Calculated properties

Crystal & Space group & Functional & Remark & Result \\
\hline
TlBO3 & Cmcm & r2SCAN+rVV10 & - & M$_{tot}$ 0.00 μB per formula unit \\
LaNiSb & P63/mmc & r2SCAN+rVV10 & - & total magnetic moment per formula unit 0.00 μB \\
TaFe$_2$ intermetallic & #227 & PBEsol & - & total magnetic moment per formula unit 2.30 μB \\
EuB2OF6 & P1 & r2SCAN & the magnetic order is undecided & total magnetic moment 7.0 μB/formula unit \\
Mn5ZnGa4 & P-1 & r2SCAN & - & magnetic moment 0.00 μB/formula unit \\
Sr2MnMoO6 & I4/m & AM05+SOC & doubtful; other calculations of this phase find no net moment & total magnetic moment per formula unit 1.89 μB \\
ScNb$_2$Mn$_3$ intermetallic & #123 & PBEsol & - & magnetic moment 1.19 μB per formula unit \\
Mn$_5$Al$_8$ intermetallic & #217 & r2SCAN & - & total magnetic moment 0.00 μB/formula unit \\